Calculated properties

Ag1 F6 Rh1 Zn1 in P-31c by DFT-r2SCAN -> wavenumber ν̃ of the most intense IR line 488 1/cm, infrared intensity I_IR of the strongest IR-active phonon 717 km/mol, total infrared intensity 1784 km/mol, ω_LO,max 551 1/cm
YMgScS4 in Imma by DFT-r2SCAN -> wavenumber ν̃ of the most intense IR line 203 1/cm, infrared intensity I_IR of the strongest IR-active phonon 900 km/mol, total infrared intensity 4089 km/mol, ω_LO,max 396 1/cm
Ag1 As1 S3 Zn1 in Cc by DFT-r2SCAN -> wavenumber ν̃ of the most intense IR line 260 1/cm, infrared intensity I_IR of the strongest IR-active phonon 257 km/mol, total infrared intensity 1676 km/mol, ω_LO,max 392 1/cm
Cu2 S4 Si1 Sr1 in I-42m by DFT-r2SCAN -> wavenumber ν̃ of the most intense IR line 521 1/cm, infrared intensity I_IR of the strongest IR-active phonon 1012 km/mol, total infrared intensity 2525 km/mol, ω_LO,max 552 1/cm
Cr2 La2 O7 Sr1 in I4/mmm by r2SCAN+U and HSE06 -> wavenumber ν̃ of the most intense IR line 607 1/cm, infrared intensity I_IR of the strongest IR-active phonon 3106 km/mol, total infrared intensity 11579 km/mol, ω_LO,max 765 1/cm
Al4 Ga2 O9 in P-3c1 by DFT-r2SCAN -> wavenumber ν̃ of the most intense IR line 547 1/cm, infrared intensity I_IR of the strongest IR-active phonon 4539 km/mol, total infrared intensity 11887 km/mol, ω_LO,max 844 1/cm
Pt3 S8 Ta2 in Pbam by DFT-r2SCAN -> wavenumber ν̃ of the most intense IR line 295 1/cm, infrared intensity I_IR of the strongest IR-active phonon 391 km/mol, total infrared intensity 1096 km/mol, ω_LO,max 401 1/cm
F6 Ga1 Ru1 in R-3 by r2SCAN and HSE06 -> wavenumber ν̃ of the most intense IR line 536 1/cm, infrared intensity I_IR of the strongest IR-active phonon 1094 km/mol, total infrared intensity 2482 km/mol, ω_LO,max 655 1/cm
Ba2 Cl7 Gd1 in P21/c by r2SCAN+rVV10 and HSE06 -> wavenumber ν̃ of the most intense IR line 142 1/cm, infrared intensity I_IR of the strongest IR-active phonon 225 km/mol, total infrared intensity 1633 km/mol, ω_LO,max 265 1/cm
pyrite-type platinum diarsenide by DFT-r2SCAN -> wavenumber ν̃ of the most intense IR line 246 1/cm, infrared intensity I_IR of the strongest IR-active phonon 205 km/mol, total infrared intensity 502 km/mol, ω_LO,max 253 1/cm
MnFeF5·2H2O in Imma by r2SCAN+U and HSE06 -> wavenumber ν̃ of the most intense IR line 3640 1/cm, infrared intensity I_IR of the strongest IR-active phonon 1809 km/mol, total infrared intensity 6782 km/mol, ω_LO,max 3679 1/cm
B3 F3 Li2 O4 in P212121 by DFT-r2SCAN -> wavenumber ν̃ of the most intense IR line 1025 1/cm, infrared intensity I_IR of the strongest IR-active phonon 1392 km/mol, total infrared intensity 7750 km/mol, ω_LO,max 1492 1/cm